CaPdP (Pmc2$_1$) by r2SCAN -> interband absorption onset energy 0.64 eV, α$_s$ (opaque sample) 54 %, T$_{vis}$ of a 10 nm film 30 %, spectral width of the hyperbolic regime 0.00 eV, average interband contribution to Im(ε) in the 800–2500 nm range 13
CaAu2P4 (Fddd) by r2SCAN -> interband absorption onset energy 0.65 eV, α$_s$ (opaque sample) 64 %, T$_{vis}$ of a 10 nm film 36 %, spectral width of the hyperbolic regime 0.00 eV, average interband contribution to Im(ε) in the 800–2500 nm range 1.5